r2SCAN+U gives orthorhombic MnCa₂O₄ (space group Cmce, #64) an electric field gradient (EFG) Vzz at calcium nuclei of -3.19 ×10²¹ V/m², an electric field gradient asymmetry η at the calcium nucleus of 0.98, an abs(CQ) for Ca of 3.14 MHz, a max. NQR freq. (Ca) of 0.604 MHz, an electric field gradient (EFG) Vzz at manganese nuclei of -0.24 ×10²¹ V/m² and an electric field gradient asymmetry η at the manganese nucleus of 0.09. r2SCAN+rVV10 predicts that Cu₂ZnGeTe₄(001)/indium phosphide (100) has an ideal work of separation of 1.61 J/m2, a minimum interfacial distance of 2.24 angstrom and an interface dipole of 0.970 eV.